Computed values

FeNi2Ga3 (space group #123) / r2SCAN meta-GGA / ρλ along the worst axis 15.7 ×10⁻¹⁶ Ω m²
HfTi3Bi2P2 (space group P3m1), (11-20) surface, 5.5 Å film / GGA-PBEsol (remark: doubtful) / electronic density of states near the Fermi level (within about 0.2 eV) 0.468 states/eV per atom
TiRuPd2Si5 (space group P3m1) / r2SCAN-L (remark: doubtful: it includes the strain energy of another functional's geometry) / formation enthalpy -0.2 eV/atom
(100) B2 VRu surface, top layer a half layer of Ru, then V / r2SCAN meta-GGA / tensile surface stress τ averaged over in-plane directions 3.2 N/m
KHgMnBr5 (space group #15) / r2SCAN+U+rVV10 / unsigned on-site spin magnetic moment (Mn, w/ SOC) 4.41 μB
Ni3Be5 (space group Im-3m), spin-orbit: if heavy / anisotropic Eliashberg theory in r2SCAN / T_c (anisotropic Eliashberg, r2SCAN, any SOC correction included) 0.1 K
AgGaP2Se4S2 (space group #5) / HLE17 (remark: doubtful) / hole effective mass (harmonic mean over directions) 1.403 m_0
Ba3Ir4Sn4 (space group #217) / PBEsol + SOC / unscreened plasma energy ħω_pl 2.3 eV / rms Fermi velocity 0.28 ×10⁶ m/s / D(E_F) including both spins 0.66 per eV per atom / λ 0.42 / transport electron-phonon coupling constant 0.41 / phonon energy ħω where cumulative λ_tr(ω) reaches λ_tr/2 11 meV
Ba2PdNbO6 (space group Fm-3m) / HSE06 hybrid DFT / calculated band gap 0.0 eV
Ti (0001) on a ZnO (10−10) substrate / r2SCAN+rVV10 / interfacial distance 1.10 Å
I-42d MgSiAs2(001) on F-43m CdS(100), fit 2 / r2SCAN+rVV10 / work of separation 2.20 J m-2 / minimum film–substrate interatomic distance 2.23 Å / dipole at the interface -1.11 eV
amorphous SiO2 with a Nb3Mn overlayer / r2SCAN meta-GGA (remark: a learned potential made the glass) / EWF 3.87 eV / work function Φ of the detached electrode 3.74 eV / rigid work of separation 2.27 J m-2